WC(11-20) (P-6m2)/GaAsO4(01-12) (P3_121) interface
functional: r2SCAN+rVV10
shortest distance across: 2.09 Å

Pnnm CrB4(001) on Fm-3m PbS(110)
functional: r2SCAN+rVV10
shortest distance across: 1.91 Å

IrF3(11-20) (R-3c)/MgF2(101) (P4_2/mnm) interface
functional: r2SCAN+rVV10
shortest distance across: 1.95 Å
interface dipole: 1.58 eV

HfGe2(010) (Cmcm)/Sr3Sn2O7(100) (Cmcm) interface
functional: r2SCAN+rVV10
shortest distance across: 1.88 Å
interface dipole: 3.01 eV

TiW(100) (Fd-3m) [bcc (100)]/BeAl2O4(010) (Pnma) interface
functional: r2SCAN+rVV10
shortest distance across: 1.98 Å
interface dipole: 0.08 eV

Fm-3m Pt(100) on I-42d AgInS2(110)
functional: r2SCAN+rVV10
shortest distance across: 2.29 Å
interface dipole: 0.704 eV

Ta(110) (Im-3m)/PdS(110) (P4_2/m) interface
functional: r2SCAN+rVV10
shortest distance across: 2.39 Å
interface dipole: -0.878 eV

ZnSe(100) (F-43m)/AlGaAs2(001) (P-4m2) [zincblende (100)] interface, lattice match 4
functional: r2SCAN+rVV10
shortest distance across: 2.39 Å

P63/mmc NbSe2(0001) on Fm-3m HfO2(111)
functional: r2SCAN+rVV10
shortest distance across: 3.25 Å
interface dipole: -0.529 eV

NbP(001) (I4_1md)/TaP(001) (I4_1md) interface, lattice match 2
functional: r2SCAN+rVV10
shortest distance across: 2.73 Å

Ti8C5(01-12) (R-3m)/TbMg(100) (Pm-3m) interface
functional: r2SCAN+rVV10
shortest distance across: 2.43 Å

Ag(100) (Fm-3m)/Rb2SnCl6(111) (Fm-3m) interface, lattice match 4
functional: r2SCAN+rVV10
shortest distance across: 2.57 Å
interface dipole: 0.0188 eV

ZrTe3(001) (P2_1/m)/B(11-20) (R-3m) interface
functional: r2SCAN+rVV10
shortest distance across: 2.25 Å
interface dipole: 0.83 eV

RuO2(110) (P4_2/mnm)/Ba2OTe(001) (P4/nmm) interface
functional: r2SCAN+rVV10
shortest distance across: 2.45 Å
interface dipole: 1.84 eV

ThIr5(10-10) (P6/mmm)/BaI2(001) (Pnma) interface
functional: r2SCAN+rVV10
shortest distance across: 2.74 Å
interface dipole: 0.48 eV

Ir2P(110) (Fm-3m)/Tl2BeF4(001) (Pnma) interface
functional: r2SCAN+rVV10
shortest distance across: 2.29 Å
interface dipole: 1.02 eV

C(100) (Fd-3m)/MgSe2(100) (Pa-3) interface
functional: r2SCAN+rVV10
shortest distance across: 1.96 Å

MgGeP2(001) (I-42d)/ZnSnAs2(100) (I-42d) interface
functional: r2SCAN+rVV10
shortest distance across: 2.33 Å

P-3m1 SiTe2(0001) on P63/mmc BaNiO3(10-10)
functional: r2SCAN+rVV10
shortest distance across: 3.48 Å
interface dipole: 0.816 eV

Zr3Ge(100) (P4_2/n)/PdS2(001) (Pbca) interface
functional: r2SCAN+rVV10
shortest distance across: 2.42 Å
interface dipole: -1.33 eV

Fm-3m LaMg3(110) on I-43m Li3NbO4(110)
functional: r2SCAN+rVV10
shortest distance across: 2.02 Å
interface dipole: 1.30 eV

HfSiS(001) (P4/nmm)/AgGaS2(103) (I-42d) interface
functional: r2SCAN+rVV10
shortest distance across: 2.35 Å
interface dipole: -0.43 eV

Fm-3m Pt(111) on R-3c TeO3(11-20), fit 2
functional: r2SCAN+rVV10
shortest distance across: 1.98 Å
interface dipole: -0.959 eV

Pm-3m TmAu(100) on F-43m AgI(110)
functional: r2SCAN+rVV10
shortest distance across: 2.87 Å
interface dipole: -1.05 eV